DFT results

V2SiO4 (Fd-3m, cubic), transition: Néel by HSE06 fit to orders -> Néel temperature in the mean-field approximation from a fit to HSE06 energies of magnetic configurations 702 K, Curie-Weiss temperature from HSE06 energy mapping -2169 K
Cu2La2O5 (Pbam, orthorhombic), transition: Néel by HSE06 fit to orders -> Néel temperature in the mean-field approximation from a fit to HSE06 energies of magnetic configurations 475 K, Curie-Weiss temperature from HSE06 energy mapping -501 K, width of the magnon spectrum from mapping HSE06 energies of magnetic orders onto a spin model 247 meV